At the DFT (r2SCAN) level, SrCaGa<sub>3</sub> (#63) shows an EFG V<sub>zz</sub> (Sr) of -0.62 ×10²¹ V/m², a η of the EFG at Sr of 0.63, a magnitude of e²qQ/h at the Sr site of 4.59 MHz, a maximum strontium nuclear quadrupole resonance (NQR) frequency of 0.739 MHz, an EFG V<sub>zz</sub> (Ca) of -0.80 ×10²¹ V/m² and a η of the EFG at Ca of 0.36.
According to r2SCAN+rVV10, for the best-conducting or the mean polarisation, Y<sub>4</sub>ZnTe<sub>3</sub> (#221) (remark: above a zero of ε1 at 1.96 eV that is too damped to count) has a lowest plasmon energy (best-conducting or mean polarization) of 15.22 eV.
At the r2SCAN+rVV10 level, the perovskite strontium hafnium sulfide (1 0 0) surface (#62) shows an E<sub>vac</sub> − E<sub>VBM</sub> of 6.35 eV.
According to BEEF-vdW, Sc<sub>8</sub>B<sub>2</sub>N<sub>2</sub>Se<sub>3</sub>S (#12) has a DOS within ~0.4 eV of E<sub>F</sub> of 0.230 states/eV per atom.
According to hybrid DFT (HSE06), In on Zn's site next to Sn on Zn's site in wurtzite ZnO (P63mc) has a defect magnetic moment μ in the q = +3 state of 0 μB, a defect magnetic moment μ in the q = +2 state of 1 μB and a defect magnetic moment μ in the q = +1 state of 0 μB.
According to hybrid DFT (HSE06), 1T-vanadium disulfide has an effective mass of holes m<sub>h</sub> along the highest-mass direction of 3.6 m0, an effective hole mass for density of states calculations of 0.52 m0 and a hole effective density of states (Nv) at 300 K of 9.3e+18 cm^-3.
According to DFT (r2SCAN), YMgPt6 (P4/mmm) has a formation energy per atom of -0.83 eV atom⁻¹.
According to DFT (r2SCAN), LaRhCu (#187) has a Rh–Cu nearest-neighbor distance of 2.47 Å and a La–Rh nearest-neighbor distance of 3.17 Å.
At the HSE06 + spin-orbit coupling level, hole transport in Na<sub>2</sub>SrP<sub>4</sub>O<sub>12</sub> (#125) shows a thermoelectric power at 600 K and a carrier density of 1e+18 cm⁻³ of 680 uV/K, a thermoelectric power at 600 K and a carrier density of 1e+19 cm⁻³ of 482 uV/K, a thermoelectric power at 600 K and a carrier density of 1e+20 cm⁻³ of 286 uV/K and a thermoelectric power at 600 K and a carrier density of 1e+21 cm⁻³ of 113 uV/K.
At the DFT (r2SCAN) level, LaEr<sub>2</sub>Al (#123) shows a ⟨v<sub>F</sub>⟩ of 1.718 10⁵ m/s, a spin polarization around the Fermi energy of -51.90 % and a maximum site-projected spin moment of 2.850 μB.
According to hybrid DFT (HSE06), Mg<sub>2</sub>Cr<sub>3</sub>TiS<sub>8</sub> (#166) has a theoretical band gap of 1.59 eV.
According to r2SCAN+U, MgMo2O2(PO4)2 (P-1) has a Mg-projected mean phonon frequency of 322 1/cm, a Mo-projected mean phonon frequency of 242 1/cm, a P-projected mean phonon frequency of 647 1/cm and an O-projected mean phonon frequency of 503 1/cm.
According to r2SCAN+rVV10, Ba<sub>8</sub>Pd<sub>3</sub>As (#166) has an EFG V<sub>zz</sub> (As) of 2.70 ×10²¹ V/m², a η of the EFG at As of 0.00, a magnitude of e²qQ/h at the As site of 20.3 MHz and a maximum arsenic nuclear quadrupole resonance (NQR) frequency of 10.2 MHz.
According to DFT (r2SCAN), NaCl-type potassium hydride has a ν of the strongest IR band of 480 1/cm, an intensity of the strongest infrared line of 2815 km/mol, a total intensity of the IR-active modes of 2815 km/mol and an ω<sub>LO</sub>,max of 798 1/cm.
According to r2SCAN shifted to the HSE06 gap, TlPt3O4 (Fm-3m) has an α at 589 nm (direct transitions only) of 0.00 per μm and an ideal solar conversion efficiency of a 0.5 micron thick PV cell without phonon-assisted absorption of 14.3 %.
According to r2SCAN+rVV10 with HSE06 band edges, antimony incorporated on the tin sublattice (Sb<sub>Sn</sub>) in MgIn<sub>2</sub>SnAs<sub>4</sub> (#121) has a (1+/0) defect level above the top of the valence band of 0.91 eV and a (1+/0) defect level below the bottom of the conduction band of 0.01 eV.
At the r2SCAN+rVV10 level, VSe3 (P21/m) shows a root-mean-square displacement of V along one axis at 0 K of 0.043 Å and a root-mean-square displacement of Se along one axis at 0 K of 0.045 Å.
At the DFT (r2SCAN) level, strontium monosilicide (#62) (remark: metallic, and in good metals electrons carry most of the heat) shows a carrier thermal conductivity LσT at 300 K calculated with PBEsol of 19 W m-1 K-1, a B/G ratio of 1.32, a longitudinal sound velocity of 5.24 km s⁻¹, a transverse elastic wave velocity v<sub>t</sub> of 3.22 km s⁻¹, an average elastic wave velocity v<sub>m</sub> of 3.56 km s⁻¹, a Θ<sub>D</sub> of 350 K and a κ<sub>min</sub> of 0.71 W m-1 K-1.
At the hybrid DFT (HSE06) level, C<sub>7</sub>H<sub>10</sub>N<sub>2</sub>O (#29) shows a theoretical minimum direct band gap of 3.96 eV and a theoretical SOC-corrected band gap of 3.96 eV.
As measured, BN (cubic) has an electronic permittivity of 4.5 (polycrystal, 298 K, hot-pressed compact of crystallites, infrared reflectivity oscillator analysis). According to r2SCAN+rVV10 and r2SCAN, r-BN (R3m) has a Raman shift of the strongest line of 1372 1/cm, a percentage of the total Raman spectral area in the strongest line of 98, an absolute Raman scattering efficiency of the strongest line of 240 ×10⁻⁹ per cm per sr, a spectrally integrated Raman efficiency (all bands) of 250 ×10⁻⁹ per cm per sr and a Tr(ε<sub>∞</sub>)/3 of 3.89.
According to DFT (r2SCAN), V<sub>6</sub>ON<sub>5</sub> (#189) has a r2SCAN resistivity of a square wire of width 8 nm at 300 K of 20.7 μΩ-cm.
At the r2SCAN+rVV10 level, AlH<sub>2</sub>SICl<sub>2</sub> (#4) shows a K<sub>0</sub> of 9 GPa.
According to DFT (r2SCAN), Zr2PtAl2 (P4/mbm) has a DOS at the Fermi level of 0.32 per eV per atom.
At the hybrid DFT (HSE06) level, the manganese tetraphosphide (1 1 0) surface (#9) (top layer a half layer of P, then P and MnP, from the bulk band edges) shows a CBM depth below vacuum of 3.76 eV.